DFT results

Task: estimate the DFT-HSE06 result for double perovskite La2CoRuO6.
Answer: theoretical minimum direct band gap 1.86 eV

Q: What does r2SCAN0 give for Cu2CoSnS4 in I-42m?
A: The theoretical minimum direct band gap is 2.64 eV.